Al₂GaTe₃ (C2/m)
functional: revM06
calculated minimum vertical band gap: 3.436 eV

SrCaZrPbO6 (R3), +1.6% uniaxial strain along [1-100]
functional: HSE06
calculated minimum vertical band gap: 3.994 eV

Zr₂N₂O (I4/mmm)
functional: r2SCAN0
calculated minimum vertical band gap: 4.129 eV

Rb2KAg3Bi2 (R-3m)
functional: HSE06
calculated minimum vertical band gap: 1.841 eV

Pb₄Ge₂SeTe₅ (P3m1)
functional: HSE06
calculated minimum vertical band gap: 0.881 eV

Mg₂CdO₃ (P3̄m1)
functional: DD-r2SCANH
calculated minimum vertical band gap: 5.083 eV

Lu₂Se₃ (R3̄)
functional: HSE06
calculated minimum vertical band gap: 3.126 eV

SiC (Pmm2)
functional: HISS
calculated minimum vertical band gap: 1.803 eV
expt.: SiC (cubic, F-43m): smallest direct gap 6.0 eV (300 K)

AuRhSe₂ (P6₃/mmc), +2.25% shear strain between [0001] and [11-20]
functional: mBEEF
calculated minimum vertical band gap: 1.190 eV

Ba2AuAs (R3m)
functional: PBEsol
calculated minimum vertical band gap: 0.756 eV

Ca₂ZnNSb (P2₁/m), -1% biaxial strain in the (100) plane
functional: optB88-vdW
calculated minimum vertical band gap: 0.752 eV

HP-Bi₂O₃ (P31c), +1.6% biaxial strain in the (0001) plane
functional: evGW@r2SCAN
calculated minimum vertical band gap: 2.612 eV
expt.: unstrained Bi2O3 (β, tetragonal, P-421c): band gap 2.58 eV